Calculated properties

BaAgSeF (#129), point defect $\mathrm{V_{Ag}}$, in the growth environment that most promotes this defect
functional: r²SCAN with HSE06 band edges
E$_{form}$ at the VBM (q = 0): 0.88 eV
E$_{form}$ at the VBM (q = -1): 0.95 eV

Ag$_{6}$Al (#12)
functional: r2SCAN
volume: 17 Å3/atom

Cs$_{2}$LiNbS$_{4}$ (#2), p-type transport
functional: HSE06 with spin–orbit coupling
maximum PF/τ at 300 K: 15 ×10¹⁰ W/(m K² s)
maximum PF/τ at 600 K: 25 ×10¹⁰ W/(m K² s)
maximum PF/τ at 900 K: 27 ×10¹⁰ W/(m K² s)

K$_{2}$CaMnI$_{6}$ (#148)
functional: r²SCAN+U+rVV10
total magnetic moment per atom: 0.0 μ_B/atom

LiNbS3 (R-3)
functional: PBEsol
K$_{0}$: 41 GPa

Y$_{2}$Co$_{2}$Se$_{5}$ (#71)
functional: r²SCAN+rVV10
highest magnetic moment on any atom: 2.22 μB
net magnetization: 0.00 T
abs(P(E$_{F}$)): 0.00 %
E(lowest non-FM order) − E(FM): -156 meV per magnetic atom

Ni$_{5}$Ir (#189)
functional: r2SCAN
calculated band gap E$_{g}$: 0.0 eV

Ga$_{2}$AsP(112) [zincblende (110)] on a WS$_{2}$(0001) substrate
functional: r²SCAN+rVV10
work of separation W$_{sep}$: 0.25 J m-2
smallest cross-interface atomic separation: 3.33 Å
interfacial dipole energy: -0.02 eV

KIn$_{2}$Sb$_{2}$ (#166)
functional: r²SCAN+rVV10
K$_{0}$: 29 GPa

Zr$_{4}$AsP$_{2}$ (#63)
functional: r2SCAN
unscreened Drude plasma energy: 2.72 eV
lowest bare plasma energy over all polarisations: 2.34 eV
lowest bulk plasmon energy: 18.34 eV
negative of the ratio of the real to the imaginary part of the permittivity at 633 nm: 0.05
solar absorptance α$_{s}$ (opaque): 45 %
visible light transmission (VLT) through a 10 nm film: 30 %

HP-bismuth(III) oxide
functional: r2SCAN
remark: signs depend on the cell's orientation
electro-optical coefficient r33: 9.50 pm/V
electro-optical coefficient r51: -2.71 pm/V
electro-optical coefficient r13: -1.89 pm/V
electro-optical coefficient r11: 0.50 pm/V

FeTcF$_{6}$ (#2)
functional: HSE06
magnitude of the largest Fe magnetic moment within atomic spheres: 3.49 μB
magnitude of the largest Tc magnetic moment within atomic spheres: 1.76 μB

monoclinic zirconium dioxide (#14), ($\mathrm{Nb_{Zr}}$ + $\mathrm{Cl_{O}}$) complex
functional: PBE0
remark: the host may rearrange around Cl_O(+3)
E$_{bind}$ (isolated defects minus complex) for $\mathrm{Cl_{O}}^{3+}$ + $\mathrm{Nb_{Zr}}^{1+}$ ⇌ ($\mathrm{Cl_{O}}$-$\mathrm{Nb_{Zr}}$)$^{4+}$: -0.46 eV

Pt$_{6}$Cu$_{3}$Al (#11)
functional: r2SCAN
volume: 14 Å3/atom

Ho$_{6}$ErS$_{8}$ (#225)
functional: PBEsol
remark: 4f levels left out
calculated band gap E$_{g}$: 0.0 eV

Al2Ge2O7 (C2/c), (11-1) surface, ending in 2 O over AlO, from the bulk band edges
functional: HSE06
surface ionisation energy: 9.0 eV